Simulation summary

Formula; Space group; Functional; Rigidity modulus [GPa]; Young's modulus [GPa]; Poisson's ratio (μ); ρ_calc [g/cm³]; Bulk modulus under hydrostatic loading [GPa]; Universal elastic anisotropy (AU)
rhombohedral Rh9 V2 W1; R3̄m; DFT-r2SCAN; 153; 389; 0.28; 12.3; 289; 0.14